Calculated properties

Crystal & Method & Ideal work of separation [J m⁻²] & Smallest atom-to-atom distance between the two slabs [angstrom] & Interfacial dipole step Δ$_{dip}$ [eV] \\
\hline
tetragonal CuAlS$_2$(101)/tetragonal CuGaS$_2$(101), lattice match 3 & r2SCAN+rVV10 & 0.62 & 2.17 & 0.03 \\